DFT results

monoclinic Sr$_{2}$Ca$_{3}$O$_{5}$ (P2$_{1}$/m); r²SCAN; volume of the unit cell: 302.4 Å³; number of formula units Z: 2